DFT results

When InAlP<sub>2</sub> (space group #122) is calculated with DFT (r2SCAN), the axial thermal expansivity (1/a)(da/dT) at room temperature is 4.6 10⁻⁶/K, the thermal expansion coefficient along the b axis at room temperature is 4.6 10⁻⁶/K and the linear thermal expansion coefficient along the c axis at room temperature is 3.6 10⁻⁶/K.
When V<sub>2</sub>B<sub>3</sub> (space group #63) is calculated with DFT (r2SCAN), the axial thermal expansivity (1/a)(da/dT) at room temperature is 8.3 10⁻⁶/K, the thermal expansion coefficient along the b axis at room temperature is 4.1 10⁻⁶/K and the linear thermal expansion coefficient along the c axis at room temperature is 4.3 10⁻⁶/K.